compound & space group & functional & result \\
\hline
rhombohedral Al$_{8}$Zr$_{3}$Sc & R3m & DFT-r2SCAN & distance to the convex hull 4 meV atom⁻¹; cohesive energy per atom 4.74 eV atom⁻¹; Fermi-level density of states 0.42 per eV per atom; γ$_{band}$ 12.0 mJ/(mol K²); density 4.19 g/cm3 \\
monoclinic PtRhGe$_{2}$ & P2$_{1}$/m & DFT-r2SCAN & distance to the convex hull 0.0 meV atom⁻¹; cohesive energy per atom 5.29 eV atom⁻¹; Fermi-level density of states 0.14 per eV per atom; γ$_{band}$ 1.32 mJ/(mol K²); density 11.69 g/cm3; heat of formation with spin-orbit effects included -0.554 eV atom⁻¹ \\
V3PdN & Cmcm & DFT-r2SCAN & distance to the convex hull 100 meV atom⁻¹; cohesive energy per atom 5.24 eV atom⁻¹; Fermi-level density of states 0.65 per eV per atom; γ$_{band}$ 7.65 mJ/(mol K²); density 7.51 g/cm3 \\
tetragonal Al$_{9}$Rh$_{2}$Ca & I4$_{1}$/amd & DFT-r2SCAN & distance to the convex hull 43 meV atom⁻¹; cohesive energy per atom 4.33 eV atom⁻¹; Fermi-level density of states 0.37 per eV per atom; γ$_{band}$ 10.4 mJ/(mol K²); density 4.09 g/cm3 \\